Computed values

SrSi [Pnma, No. 62] was studied in DFT (r2SCAN), where its 400–700 nm absorption cross section per volume of a sphere in water in the small-particle limit equals 11 μm²/μm³ and its 700–1350 nm absorption cross section per volume of a sphere in water in the small-particle limit equals 5.1 μm²/μm³.

Ca2Au3Bi [Pmm2] was studied in DFT (r2SCAN), where its 400–700 nm absorption cross section per volume of a sphere in water in the small-particle limit equals 20 μm²/μm³ and its 700–1350 nm absorption cross section per volume of a sphere in water in the small-particle limit equals 7.8 μm²/μm³.

EuHgSn [P63mc] was studied in DFT (r2SCAN), where its 400–700 nm absorption cross section per volume of a sphere in water in the small-particle limit equals 12 μm²/μm³ and its 700–1350 nm absorption cross section per volume of a sphere in water in the small-particle limit equals 3.2 μm²/μm³.

Within r²SCAN+rVV10, Y$_3$BiSb$_2$ [Immm, No. 71] is found to have a 400–700 nm absorption cross section per volume of a sphere in water in the small-particle limit of 12 μm²/μm³ and a 700–1350 nm absorption cross section per volume of a sphere in water in the small-particle limit of 4.3 μm²/μm³.

La$_2$Cu$_3$SnGe$_4$ [P$\bar{4}$m2, No. 115] was studied in DFT (r2SCAN), where its 400–700 nm absorption cross section per volume of a sphere in water in the small-particle limit equals 13 μm²/μm³ and its 700–1350 nm absorption cross section per volume of a sphere in water in the small-particle limit equals 4.4 μm²/μm³.

Within DFT (r2SCAN), TiPd14In [P4/mmm] is found to have a 400–700 nm absorption cross section per volume of a sphere in water in the small-particle limit of 14 μm²/μm³ and a 700–1350 nm absorption cross section per volume of a sphere in water in the small-particle limit of 3.3 μm²/μm³.

RuO$_2$ [Pa$\bar{3}$, No. 205] was studied in DFT (r2SCAN), where its 400–700 nm absorption cross section per volume of a sphere in water in the small-particle limit equals 25 μm²/μm³ and its 700–1350 nm absorption cross section per volume of a sphere in water in the small-particle limit equals 6.8 μm²/μm³.

ScPtB$_4$ [Pbam, No. 55] was studied in DFT (r2SCAN), where its 400–700 nm absorption cross section per volume of a sphere in water in the small-particle limit equals 13 μm²/μm³ and its 700–1350 nm absorption cross section per volume of a sphere in water in the small-particle limit equals 7.3 μm²/μm³.

Within r²SCAN+rVV10, CaCuBi [P6$_3$/mmc, No. 194] is found to have a 400–700 nm absorption cross section per volume of a sphere in water in the small-particle limit of 13 μm²/μm³ and a 700–1350 nm absorption cross section per volume of a sphere in water in the small-particle limit of 1.2 μm²/μm³.

Within DFT (r2SCAN), La$_4$Rh$_3$ [R$\bar{3}$m, No. 166] is found to have a 400–700 nm absorption cross section per volume of a sphere in water in the small-particle limit of 14 μm²/μm³ and a 700–1350 nm absorption cross section per volume of a sphere in water in the small-particle limit of 5.7 μm²/μm³.

CaMgCu$_2$Si$_2$ [P$\bar{3}$m1, No. 164] was studied in DFT (r2SCAN), where its 400–700 nm absorption cross section per volume of a sphere in water in the small-particle limit equals 15 μm²/μm³ and its 700–1350 nm absorption cross section per volume of a sphere in water in the small-particle limit equals 9.5 μm²/μm³.

LuNi$_2$B$_2$C [I4/mmm, No. 139] was studied in DFT (r2SCAN), where its 400–700 nm absorption cross section per volume of a sphere in water in the small-particle limit equals 17 μm²/μm³ and its 700–1350 nm absorption cross section per volume of a sphere in water in the small-particle limit equals 5.9 μm²/μm³.

Within DFT (r2SCAN), NbAs [Cmcm, No. 63] is found to have a 400–700 nm absorption cross section per volume of a sphere in water in the small-particle limit of 12 μm²/μm³ and a 700–1350 nm absorption cross section per volume of a sphere in water in the small-particle limit of 4.8 μm²/μm³.

Ni$_2$Rh$_2$GeSi [Pmc2$_1$, No. 26] was studied in DFT (r2SCAN), where its 400–700 nm absorption cross section per volume of a sphere in water in the small-particle limit equals 14 μm²/μm³ and its 700–1350 nm absorption cross section per volume of a sphere in water in the small-particle limit equals 5.2 μm²/μm³.

Within DFT (r2SCAN), TaVGaC [P$\bar{3}$m1, No. 164] is found to have a 400–700 nm absorption cross section per volume of a sphere in water in the small-particle limit of 12 μm²/μm³ and a 700–1350 nm absorption cross section per volume of a sphere in water in the small-particle limit of 5.3 μm²/μm³.

La$_3$Pd$_4$Ga$_7$ [C2/m, No. 12] was studied in DFT (r2SCAN), where its 400–700 nm absorption cross section per volume of a sphere in water in the small-particle limit equals 18 μm²/μm³ and its 700–1350 nm absorption cross section per volume of a sphere in water in the small-particle limit equals 3.9 μm²/μm³.

La$_6$AsP$_2$Te$_3$ [C2/m, No. 12] was studied in r²SCAN+rVV10, where its 400–700 nm absorption cross section per volume of a sphere in water in the small-particle limit equals 7.5 μm²/μm³ and its 700–1350 nm absorption cross section per volume of a sphere in water in the small-particle limit equals 17 μm²/μm³.

Within DFT (r2SCAN), Ni$_9$AlSi$_2$ [P4/mmm, No. 123] is found to have a 400–700 nm absorption cross section per volume of a sphere in water in the small-particle limit of 16 μm²/μm³ and a 700–1350 nm absorption cross section per volume of a sphere in water in the small-particle limit of 2.5 μm²/μm³.

SrPd2In5 [Immm] was studied in DFT (r2SCAN), where its 400–700 nm absorption cross section per volume of a sphere in water in the small-particle limit equals 19 μm²/μm³ and its 700–1350 nm absorption cross section per volume of a sphere in water in the small-particle limit equals 3.5 μm²/μm³.

Zr6CoZn2 [P-62m] was studied in DFT (r2SCAN), where its 400–700 nm absorption cross section per volume of a sphere in water in the small-particle limit equals 14 μm²/μm³ and its 700–1350 nm absorption cross section per volume of a sphere in water in the small-particle limit equals 5.0 μm²/μm³.

MgPd$_6$Au$_5$ [Cmmm, No. 65] was studied in DFT (r2SCAN), where its 400–700 nm absorption cross section per volume of a sphere in water in the small-particle limit equals 21 μm²/μm³ and its 700–1350 nm absorption cross section per volume of a sphere in water in the small-particle limit equals 4.7 μm²/μm³.

Y$_6$CuZn$_5$ [Immm, No. 71] was studied in DFT (r2SCAN), where its 400–700 nm absorption cross section per volume of a sphere in water in the small-particle limit equals 17 μm²/μm³ and its 700–1350 nm absorption cross section per volume of a sphere in water in the small-particle limit equals 7.8 μm²/μm³.

Within DFT (r2SCAN), LaCuAlSi$_2$ [I$\bar{4}$m2, No. 119] is found to have a 400–700 nm absorption cross section per volume of a sphere in water in the small-particle limit of 14 μm²/μm³ and a 700–1350 nm absorption cross section per volume of a sphere in water in the small-particle limit of 4.6 μm²/μm³.

Ti$_2$AuSi$_2$ [P4/mbm, No. 127] was studied in DFT (r2SCAN), where its 400–700 nm absorption cross section per volume of a sphere in water in the small-particle limit equals 14 μm²/μm³ and its 700–1350 nm absorption cross section per volume of a sphere in water in the small-particle limit equals 4.8 μm²/μm³.